First-principles data

Pt4RhTa5 (P4/mmm, No. 123); PET-MAD-S 1.6 (machine-learned potential); volume of the unit cell: 160.5 Å³; number of formula units Z: 1; volume per atom: 16.05 Å³
PtPd9Sb2 (P4/mmm, No. 123); r²SCAN; volume of the unit cell (Z = 1): 189.5 Å³
Bi2AsSe (C2/m); HSE12; volume of the unit cell: 216.2 Å³; number of formula units Z: 2; volume per atom: 27.02 Å³
NiAgP4O12 (C2/c, No. 15); r2SCAN+U; volume of the unit cell (Z = 4): 895.0 Å³
La2SrSe4 (I-42d, No. 122); r²SCAN; volume of the unit cell (Z = 4): 770.0 Å³; volume per atom: 27.50 Å³
Mg4ZnSe5 (C2/m); PBE; volume of the unit cell: 411.7 Å³; number of formula units Z: 2; volume per atom: 20.58 Å³
AsSb3Se3Te3 (Cm); PET-OMat-S+D3(BJ) (machine-learned potential); volume of the unit cell: 569.4 Å³; number of atoms in the cell: 20
SnMn2Re (Fm-3m, No. 225); PBE (remark: doubtful); volume of the unit cell: 222.8 Å³; number of atoms in the cell: 16; volume per atom: 13.92 Å³
Mo2Ru3Al2Rh (Amm2); HSE06; volume of the unit cell: 224.1 Å³; number of formula units Z: 2
HfAuAl (P-62m); optPBE-vdW; volume of the unit cell (9 atoms): 166.9 Å³
AuSrSi3 (I4mm, No. 107); r²SCAN; volume of the unit cell: 193.9 Å³; number of formula units Z: 2
ZrCu2Br6 (Cm, No. 8); r2SCAN+rVV10; volume of the unit cell (18 atoms): 491.4 Å³
CoRu2Ta (P4/mmm, No. 123); PBE; volume of the unit cell (4 atoms): 55.75 Å³
Co (P-3m1, No. 164); PBE; volume of the unit cell: 54.45 Å³; number of atoms in the cell: 5
Mg6Se5O (P31m, No. 157); PBEsol; volume of the unit cell: 275.4 Å³; number of atoms in the cell: 12; volume per atom: 22.95 Å³
UO2Cl2·H2O (P21/m, No. 11); r2SCAN+rVV10; volume of the unit cell: 268.6 Å³; number of formula units Z: 2; volume per atom: 16.79 Å³
hexagonal close-packed Sn; r²SCAN; volume of the unit cell: 54.02 Å³; number of atoms in the cell: 2
PtPdFeMg (Pmmm, No. 47); PET-OMat-S (machine-learned potential); volume of the unit cell: 240.3 Å³; number of formula units Z: 4
CdSnO2 (P4mm); LDA; volume of the unit cell (Z = 1): 64.19 Å³; volume per atom: 16.05 Å³
CaFe(NO)(CN)5·4H2O (P-1, No. 2); r2SCAN+rVV10; volume of the unit cell: 599.0 Å³; number of formula units Z: 2
AgCu2Ti2 (R3m); PET-OMat-S (machine-learned potential); volume of the unit cell (hexagonal axes): 228.4 Å³; number of atoms in the cell: 15; volume per atom: 15.23 Å³
Ni4CoV4 (I4/mmm, No. 139); PBEsol; volume of the unit cell: 204.2 Å³; number of formula units Z: 2
rock-salt GeSe; RPBE; volume of the unit cell (8 atoms): 193.1 Å³
MoCu2O4 (P-1, No. 2); r2SCAN+U; volume of the unit cell (Z = 4): 348.3 Å³
AuCo (R-3m, No. 166); AM05; volume of the unit cell (hexagonal axes): 84.36 Å³; number of atoms in the cell: 6
Pd4TiZrHf6 (I4mm, No. 107); HSE06; volume of the unit cell: 458.8 Å³; number of formula units Z: 2
perovskite MgNaH3; r²SCAN; volume of the unit cell (20 atoms): 219.4 Å³; volume per atom: 10.97 Å³
Cs2KCrF6 (Fm-3m); r2SCAN+U+rVV10; volume of the unit cell: 709.2 Å³; number of atoms in the cell: 40
In5Sc3O12 (Ia-3d, No. 230); r²SCAN; volume of the unit cell (Z = 8): 2035 Å³; volume per atom: 12.72 Å³
C10H16N2S2 (C2/c, No. 15); r2SCAN+rVV10; volume of the unit cell (120 atoms): 1055 Å³
hexagonal perovskite NiBaO3; rev-vdW-DF2; volume of the unit cell: 134.9 Å³; number of formula units Z: 2
Rh13Mn3Er4B4 (Amm2, No. 38); r²SCAN; volume of the unit cell: 717.1 Å³; number of atoms in the cell: 48; volume per atom: 14.94 Å³